Calculated properties

| Formula | Space group | Theory | Result |
|---|---|---|---|
| Ca$_{2}$ZrSnN$_{4}$ | P2/m, #10 | r²SCAN | unit cell volume 105.9 Å³; number of formula units Z 1 |
| Cs$_{3}$RbBa$_{4}$As$_{2}$Sb$_{2}$ | I4mm, #107 | r²SCAN | unit cell volume (24 atoms) 1179 Å³ |
| MgZnS2 | P3m1 | HSE06 | volume of the conventional unit cell 77.88 Å³; number of formula units Z 1; volume per atom 19.47 Å³ |
| Ni$_{4}$Sn$_{3}$Bi | Cm, #8 | SevenNet-0 (machine-learned potential) | volume of the unit cell 286.8 Å³; number of atoms in the cell 16; volume per atom 17.92 Å³ |
| Mg$_{6}$PdGa$_{2}$ | P$\bar{6}$2m, #189 | r²SCAN | volume of the unit cell 171.6 Å³; number of atoms in the cell 9 |
| BiTe2Br4 | P-1 | r2SCAN+D3(BJ) | unit cell volume 497.3 Å³; number of atoms in the cell 14 |
| In$_{5}$Al$_{3}$P$_{3}$Sb$_{5}$ | Pm, #6 | GGA-PBEsol | cell volume V 461.4 Å³; number of formula units Z 1 |
| Mg$_{2}$Cd$_{4}$ZnHgTe$_{8}$ | Imm2, #44 | PET-OMat-S (machine-learned potential) | unit-cell volume 1122 Å³; number of formula units Z 2 |
| ZrCu$_{2}$Zn$_{3}$ | P6/mmm, #191 | r²SCAN | unit cell volume (6 atoms) 87.00 Å³; volume per atom 14.50 Å³ |
| Ni$_{9}$ZnBi$_{2}$ | P4/mmm, #123 | SevenNet-0 (machine-learned potential) | unit cell volume 157.0 Å³; number of formula units Z 1 |
| Sr$_{2}$TiPbO$_{6}$ | Fm$\bar{3}$m, #225 | LAK | cell volume 553.0 Å³; number of formula units Z 4 |
| C$_{18}$H$_{16}$FeNO$_{3}$Re | P$\bar{1}$, #2 | r2SCAN+rVV10 | cell volume V (Z = 2) 801.6 Å³ |
| Be$_{2}$Ge | Fm$\bar{3}$m, #225 | GGA-PBE | unit cell volume (12 atoms) 155.0 Å³ |
| PrHfAs | P4/nmm, #129 | r2SCAN+rVV10 | unit cell volume (6 atoms) 141.6 Å³ |
| HfPbSi$_{4}$N$_{8}$ | R3m, #160 | AM05 | conventional cell volume (hexagonal axes, Z = 3) 442.6 Å³ |
| C15 GdNi$_{2}$ | - | PET-OMat-S (machine-learned potential) | volume of the unit cell (24 atoms) 370.3 Å³; volume per atom 15.43 Å³ |